First-principles data

We ran r2SCAN on TaMoRuPt intermetallic (space group Pmmm) and found that its conventional cell volume (4 atoms) is 61.55 Å³ and its volume per atom is 15.39 Å³.
When the molybdenum nitride MoN (space group P-62m) is calculated with PBEsol, the conventional cell volume is 63.62 Å³ and the number of atoms in the cell is 6.
When RuRhPt4Al6 intermetallic (space group I4/mmm) is calculated with HSE06, the conventional cell volume is 336.1 Å³, the number of formula units Z is 2 and the volume per atom is 14.00 Å³.
When Tl2PdClBr3 (space group Amm2) is calculated with HSE06, the conventional cell volume is 493.1 Å³ and the number of atoms in the cell is 14.
We ran r2SCAN on rutile WO2 (space group P42/mnm) and found that its conventional cell volume (Z = 2) is 65.95 Å³.
We ran PBE on MnFe2Ni3 intermetallic (space group P2/m) and found that its conventional cell volume (Z = 1) is 69.73 Å³.
We ran PBEsol on the potassium niobium sulfide KNbS3 (space group R3m) and found that its conventional cell volume (hexagonal axes, 15 atoms) is 343.0 Å³ and its volume per atom is 22.87 Å³.
We ran r2SCAN on TlO3Cl (space group R3m) and found that its conventional cell volume (hexagonal axes, 15 atoms) is 253.4 Å³.
When NbWCN (space group P3m1) is calculated with SevenNet-0 (machine-learned potential), the conventional cell volume (Z = 2) is 88.44 Å³.
When Mg2TiRu2 (space group I4/mmm) is calculated with PBEsol, the conventional cell volume (10 atoms) is 158.1 Å³.
When the potassium ruthenium arsenide KRu2As2 (space group I4/mmm) is calculated with r2SCAN+rVV10, the conventional cell volume (10 atoms) is 210.3 Å³ and the volume per atom is 21.03 Å³.
We ran LAK on Heusler Ru2MnSi (space group Fm-3m) and found that its conventional cell volume is 210.9 Å³ and its number of atoms in the cell is 16.
When BaIr2B2 (space group I4/mmm) is calculated with PBE, the conventional cell volume is 179.3 Å³ and the number of atoms in the cell is 10.
We ran PET-OMAD-S (machine-learned potential) on Zr3Mo3N4 (space group R32) and found that its conventional cell volume (hexagonal axes, 30 atoms) is 372.6 Å³.
We ran r2SCAN on ScPd8Ga2 (space group C2/m) and found that its conventional cell volume is 333.3 Å³ and its number of atoms in the cell is 22.
When the gallium aluminum phosphide Ga3Al4P7 (space group R3m) is calculated with GFN1-xTB (tight binding), the conventional cell volume (hexagonal axes, Z = 3) is 917.5 Å³.
When Au2PbPBi (space group Amm2) is calculated with PBEsol, the conventional cell volume is 544.3 Å³, the number of formula units Z is 4 and the volume per atom is 27.22 Å³.
When HfCuCd2 intermetallic (space group I4/mmm) is calculated with r2SCAN, the conventional cell volume (Z = 4) is 291.7 Å³.
When the magnesium nickel silicide MgNi2Si (space group Fm-3m) is calculated with PBEsol, the conventional cell volume is 187.8 Å³ and the number of atoms in the cell is 16.
When Cs2SeBr6 (space group Fm-3m) is calculated with PBE, the conventional cell volume (Z = 4) is 1378 Å³ and the volume per atom is 38.27 Å³.
We ran PBE on SrNi4In intermetallic (space group F-43m) and found that its conventional cell volume (24 atoms) is 373.7 Å³ and its volume per atom is 15.57 Å³.
We ran HSEsol+SOC on Ta2CSi (space group Pmn21) and found that its conventional cell volume is 109.9 Å³ and its number of formula units Z is 2.
When CuAlNF (space group P3m1) is calculated with MS2, the conventional cell volume (Z = 1) is 47.13 Å³.
When La2AgSn3 (space group Cm) is calculated with r2SCAN, the conventional cell volume (12 atoms) is 331.3 Å³ and the volume per atom is 27.60 Å³.